| Formula | Space group | Method | Result |
|---|---|---|---|
| Pb₂C | I4̄m2, no. 119 | optB86b-vdW | unit-cell volume 300.0 Å³; number of formula units Z 4 |
| ordered Al₀.₇₅Ga₀.₂₅Sb | P4̄3m, no. 215 | PET-OMAD-S (machine-learned potential) | unit-cell volume 231.9 Å³; number of atoms in the cell 8; volume per atom 28.99 Å³ |
| Sr3CaTe4 | Pm-3m | PET-OMAD-S (machine-learned potential) | unit-cell volume 278.6 Å³; number of formula units Z 1; volume per atom 34.83 Å³ |
| Sn₂CO₆ | C222, no. 21 | SevenNet-l3i5 (machine-learned potential) | unit-cell volume 303.8 Å³; number of formula units Z 2 |
| InGa2PSb2 | Cm | DFT (r2SCAN) | unit-cell volume 335.1 Å³; number of formula units Z 2 |
| TiWMoC₂ | R3m, no. 160 | DFT-PBEsol | unit-cell volume (hexagonal axes, Z = 3) 171.5 Å³; volume per atom 11.43 Å³ |
| NiAg₄ | I4/m, no. 87 | PET-OMat-S (machine-learned potential) | unit-cell volume 163.0 Å³; number of formula units Z 2 |
| Cu₄CdHgCl₈ | Amm2, no. 38 | PET-OMat-S (machine-learned potential) | unit-cell volume 695.8 Å³; number of atoms in the cell 28; volume per atom 24.85 Å³ |